Simulation summary

crystal, symmetry, functional, result
2H-NbSe2, -, r2SCAN+rVV10, conventional cell volume (Z = 2) 134.0 Å³
Sc6FeSe2, P-62m, PBEsol, volume of the unit cell (Z = 1) 169.5 Å³
BiAlSe3, Cmc21, r2SCAN+rVV10, cell volume (20 atoms) 566.8 Å³
Cu2SiSeS2, Imm2, r2SCAN, cell volume (12 atoms) 222.4 Å³
Cs2AgSbTe4, Fddd, r2SCAN+rVV10, cell volume V (64 atoms) 2723 Å³
CsCl-type PbSe, -, WC, cell volume (2 atoms) 50.75 Å³
PtSnSe, Pca21, PBEsol, volume of the unit cell (12 atoms) 246.5 Å³; volume per atom 20.54 Å³
RbScF2BrCl, I4/mmm, LDA, cell volume V (Z = 4) 543.6 Å³
wurtzite CdTe, -, PBE, unit-cell volume (4 atoms) 147.3 Å³
YPd2Zn3, P6/mmm, PBEsol, cell volume (Z = 1) 99.42 Å³
MnCoP8, P-1, r2SCAN, volume of the unit cell 145.8 Å³; number of atoms in the cell 10
NiAs-type RhBi, -, r2SCAN+rVV10, cell volume V 82.96 Å³; number of formula units Z 2
NaBiO2, R-3m, PBE, cell volume V (hexagonal axes) 233.5 Å³; number of atoms in the cell 12
GaSiCN, P3m1, r2SCAN, unit cell volume (Z = 1) 43.04 Å³
Au2SnSb, P4/mmm, PET-MAD-S 1.6 (machine-learned potential), cell volume V 93.23 Å³; number of formula units Z 1
Sn3GeTe4, Pm-3m, PBEsol, conventional cell volume 236.2 Å³; number of atoms in the cell 8
Ta3Nb3C4N2, Pm, r2SCAN, cell volume 143.4 Å³; number of formula units Z 1
YIn3N4, Pm-3m, rev-vdW-DF2, unit-cell volume 108.9 Å³; number of formula units Z 1
GaAlO3, R3m, rev-vdW-DF2, "unit cell volume (hexagonal axes, 15 atoms) 155.0 Å³"
BaSrSb2O4Cl2, Amm2, HISS+SOC, unit cell volume 393.8 Å³; number of formula units Z 2; volume per atom 19.69 Å³
WMo2, Cmmm, LDA, volume of the unit cell (12 atoms) 181.4 Å³; volume per atom 15.11 Å³
geikielite (MgTiO3), R-3, r2SCAN, "volume of the unit cell (hexagonal axes, Z = 6) 307.0 Å³"
CaSb2O4, P42/mbc, r2SCAN+rVV10, unit-cell volume (28 atoms) 511.8 Å³; volume per atom 18.28 Å³
RbNa2LaI6, R3, r2SCAN, "cell volume (hexagonal axes, Z = 3) 1342 Å³; volume per atom 44.74 Å³"
Mg4TeSeS2, Cm, revPBE, unit-cell volume 444.6 Å³; number of formula units Z 2; volume per atom 27.79 Å³
Sc3Bi2Se, Immm, MACE-MPA-0 (machine-learned potential), conventional cell volume 300.1 Å³; number of formula units Z 2
BaNi4As2, R-3m, r2SCAN, "cell volume (hexagonal axes, 21 atoms) 345.0 Å³"
Ge2Ga2Se5, P-3m1, LDA, unit-cell volume 186.7 Å³; number of formula units Z 1
WTiC, R3m, r2SCAN, "cell volume V (hexagonal axes, 9 atoms) 113.6 Å³; volume per atom 12.62 Å³"
ScGaAlN3, P3m1, MACE-MPA-0 (machine-learned potential), cell volume 59.63 Å³; number of formula units Z 1
Mo2Re2S5Se3, Pm, PBE+D3(BJ), unit cell volume 214.6 Å³; number of formula units Z 1
PtAg8, I4/mmm, HISS, unit cell volume 311.7 Å³; number of formula units Z 2; volume per atom 17.32 Å³